| Formula | Space group | Case | Theory | Remark | Result |
|---|---|---|---|---|---|
| Ti3Co2Zn3 | P-62m | - | DFT (r2SCAN) | - | resistivity times mean free path along worst axis 19.1 ×10⁻¹⁶ Ω m² |
| Zr3Pd2CuZn3 | P-62m | - | DFT (r2SCAN) | - | field gradient Vzz (Zr) 3.54 ×10²¹ V/m²; field gradient's asymmetry (Zr) 0.35; quadrupole coupling size (Zr) 15.1 MHz; highest NQR line (Zr) 4.42 MHz; field gradient Vzz (Pd) 14.0 ×10²¹ V/m²; field gradient's asymmetry (Pd) 0.00 |
| CrGe4 | Im-3m | - | hybrid DFT (HSE06) | - | net moment 0.54 μB per atom |
| KNaNbOF5 | P4/nmm | - | DFT (r2SCAN) | - | strongest infrared line 546 cm-1; strongest infrared line's intensity 967 km/mol; total infrared intensity 2424 km/mol; highest polar longitudinal frequency 1012 cm-1 |
| KMgBi | P4/nmm | (001) surface plane | DFT (r2SCAN) | - | surface energy 0.14 J/m² |
| AgGa8Al6 | P-3 | - | DFT (r2SCAN) | - | states at the Fermi level per eV per atom of its element (Ag 4d) 0.043; states at the Fermi level per eV per atom of its element (Ga 4s) 0.068; states at the Fermi level per eV per atom of its element (Ga 4p) 0.26; states at the Fermi level per eV per atom of its element (Al 3p) 0.21 |
| Na3Cd2FeO6 | C2/m | - | r2SCAN+U | - | electron mass (along b) 2.7 m_e; electron mass (normal to the ab plane) 3.9 m_e; electron mass (along a) 9.6 m_e |
| Ba2Mg4GaSi3 | P-4m2 | - | DFT (r2SCAN) | - | interband ε2 (3 eV) 19; interband ε2 (5 eV) 5.5 |
| Ge3ScGaTe6 | R3m | - | hybrid DFT (HSE06) | - | calculated band gap 0.00 eV |
| CsAg5Te3 | P4_2/mnm | Cd_Ag center, 4g site at (0.18, 0.82, 0), under growth conditions most favorable to the defect | r2SCAN+rVV10 with HSE06 band edges | - | formation energy with Fermi level at valence band top (charge +1) 0.01 eV; formation energy with Fermi level at valence band top (charge 0) 0.52 eV |
| YbAuSn | Imm2 | - | DFT (r2SCAN) | - | wavelength (dip in reflectance) 600 nm; reflectance (dip in reflectance) 52 % |
| GaSb/AlAs1−xSbx (x = 0.8125) heterostructure on GaSb(001) | - | - | HSE06+SOC | - | electron barrier from the first layer into the second 0.316 eV; hole barrier from the first layer into the second 0.535 eV; calculated first layer's gap 0.589 eV; calculated second layer's gap 1.441 eV |
| LaSc2Pd4Al | R-3m | - | DFT (r2SCAN) | metallic, and in good metals electrons carry most of the heat | bulk over shear modulus 2.83; longitudinal sound speed 4.13 km/s; transverse sound speed 2.02 km/s; mean sound speed 2.27 km/s; Debye temperature 252 K; minimum lattice thermal conductivity 0.63 W/(m K) |
| Hf3GeN | Cmcm | (100) biaxial strain, ε = +1.6% | PET-MAD-S 1.6 (machine-learned potential) | - | volume 16.4 Å³ per atom |
| Co(O2)F4 | P-1 | - | r2SCAN+U+rVV10 | - | field gradient Vzz (Co) 14.0 ×10²¹ V/m²; field gradient's asymmetry (Co) 0.18; quadrupole coupling size (Co) 142 MHz; highest NQR line (Co) 30.4 MHz; field gradient Vzz (O) -12.5 ×10²¹ V/m²; field gradient's asymmetry (O) 0.42 |
| SrIrGe2 | C2/c | - | hybrid DFT (HSE06) | - | density of states within about 0.4 eV of the Fermi level 0.376 states/eV per atom |
| Ca5YIn6 | Immm | - | DFT (r2SCAN) | - | resistivity times mean free path along worst axis 17.3 ×10⁻¹⁶ Ω m² |
| Na3As-type lithium phosphide | - | P_i center | hybrid DFT (HSE06) | further charges may be stable | transition level above valence band (+3/+1) 0.39 eV; transition level below conduction band (+3/+1) 0.91 eV; transition level above valence band (+1/-1) 0.63 eV; transition level below conduction band (+1/-1) 0.68 eV |
| Mg3IrPt2In3 | P-62m | - | DFT (r2SCAN) | - | quadrupole coupling size (In) 207 MHz; highest NQR line (In) 34.2 MHz |
| Mg6Pd5HfBr36 | P321 | Li on Mg's site | the study of a defect (r2SCAN+rVV10, against HSE06's band edges, with one trapped carrier's self-interaction removed) | - | defect's formation energy in mid-gap, under the growth that favours it 0.85 eV |
| Ru2GeSb | Pmc21 | - | hybrid DFT (HSE06) | - | calculated band gap 0.00 eV |
| ordered K0.2Na0.8F | R-3m | - | DFT (r2SCAN) | - | lowest optical phonon at the zone centre (negative if imaginary) 81.91 cm⁻¹ |
| ordered Cs0.75Rb0.25Br | Cmmm | +3% strain applied along the [001] axis | hybrid DFT (HSE06) | - | calculated smallest direct gap 5.390 eV |
| alpha-yttrium pyrosilicate | - | n-type carriers | r2SCAN+SOC | - | highest power factor over relaxation time (300 K) 2.8 ×10¹⁰ W/(m K² s); highest power factor over relaxation time (600 K) 5.1 ×10¹⁰ W/(m K² s); highest power factor over relaxation time (900 K) 6.4 ×10¹⁰ W/(m K² s) |
| Na2SrNpTe4 | P2/m | - | r2SCAN+rVV10 | - | mean Bader basin volume (Na) 10.4 Å³; mean Bader basin volume (Sr) 19.9 Å³; mean Bader basin volume (Np) 22.8 Å³; mean Bader basin volume (Te) 50.5 Å³ |
| SrMg2Sb2 | P-3m1 | O_Sb center | r2SCAN+rVV10 with HSE06 band edges | - | unpaired electrons (charge +1) 0.00; unpaired electrons (charge 0) 1; unpaired electrons (charge -1) 0.00 |
| ordered Rb0.5K0.5Br | Fm-3m | lattice fixed to that of RbKCl2 | DFT (PBEsol) | - | calculated smallest direct gap 4.782 eV |
| Cs3GeSe3 | C2/c | - | r2SCAN+rVV10 | - | energy above hull 0.0 meV/atom; cohesive energy 3.28 eV/atom; density 4.56 g/cm³ |
| Sr4N2HI | R-3m | - | hybrid DFT (HSE06) | - | calculated least direct gap 2.88 eV; calculated band gap with spin-orbit coupling 2.86 eV; calculated least direct gap with spin-orbit coupling 2.86 eV |
| Ba3AlN3 | P-1 | - | hybrid DFT (HSE06) | - | net moment 0.00 μB per atom |
| TiCrRuSi | F-43m | double counting: fixed, bands: r2scan, kelvin: 600 | r2SCAN+DMFT at 600 K with a fixed double counting | - | magnetic ions' share of the states at the poorer edge of the gap by DMFT, taken as 0 if there is no gap or a wide band sets it 0.00 % |
| RuAs4 | P2_1/c | - | DFT (r2SCAN) | - | volume 18.9 Å³ per atom |